In the lab, AlAs (F-43m) shows a density of 3.76 g/cm³ (zincblende) and a cohesive energy of 3.78 eV per atom. With GGA-PBE, we obtain for zinc-blende aluminum arsenide [F-43m] a density of 3.60 g/cm³, an energy above competing phases of -488 meV/atom and a cohesive energy of 3.69 eV/atom.
Calculations on monoclinic KCrO(SO$_4$) [C2/c] with r2SCAN+U yield a density of 3.17 g/cm³ and an energy above competing phases of 189 meV/atom.
Calculations on Cs3GaWO6 [Cmc21] with r²SCAN yield a density of 5.20 g/cm³, an energy above competing phases of 24 meV/atom and a cohesive energy of 4.93 eV/atom.
Calculations on trigonal YPO$_4$·H$_2$O [P3$_2$] with r2SCAN+rVV10 yield a density of 3.83 g/cm³, an energy above competing phases of 27 meV/atom and a cohesive energy of 5.54 eV/atom.
With r2SCAN+U, we obtain for NbMoO2F4 [P-1] a density of 3.91 g/cm³.
With r²SCAN, we obtain for Np2Pt3Si4 [Amm2] a density of 11.95 g/cm³, an energy above competing phases of 42 meV/atom, a cohesive energy of 5.90 eV/atom and a states at Fermi level of 0.48 per eV per atom.
Calculations on Ti2Ta3N6 [C2/m] with r²SCAN yield a density of 10.26 g/cm³, a cohesive energy of 7.15 eV/atom and a states at Fermi level of 0.24 per eV per atom.
Calculations on orthorhombic SrCoN [Cmcm] with r2SCAN+rVV10 yield a density of 4.81 g/cm³, an energy above competing phases of 36 meV/atom, a cohesive energy of 4.49 eV/atom and a states at Fermi level of 0.23 per eV per atom.
Calculations on hexagonal ReRh$_2$Ir [P6$_3$/mmc] with r²SCAN yield a density of 17.27 g/cm³, an energy above competing phases of 77 meV/atom, a cohesive energy of 6.49 eV/atom and a states at Fermi level of 1.05 per eV per atom.
Calculations on Gd2FeCoI [P63/mmc] with r²SCAN yield a density of 7.47 g/cm³, an energy above competing phases of 20 meV/atom, a cohesive energy of 4.28 eV/atom and a states at Fermi level of 0.34 per eV per atom.
Measurements on PbSe (Fm-3m) find a cohesive energy of 523 kJ/mol (heats of formation). Measurements on PbSe (NaCl type, Fm-3m) find a density of 8.274 g/cm³ (300 K). Calculations on rhombohedral lead selenide [R-3c] with GGA-PBE yield a density of 7.45 g/cm³, an energy above competing phases of 100 meV/atom and a cohesive energy of 3.25 eV/atom.
Calculations on triclinic CsGaSeBr$_2$ [P-1] with r²SCAN yield a density of 3.86 g/cm³, an energy above competing phases of 6 meV/atom and a cohesive energy of 3.08 eV/atom.